Simulation summary

formula	space group	method	isotropic Migdal–Eliashberg critical temperature [K]
ZrNb8 intermetallic	R-3	isotropic Eliashberg theory in r2SCAN	20.9
C3N2Nb2Ti3	P-3m1	isotropic Eliashberg theory in r2SCAN	11.1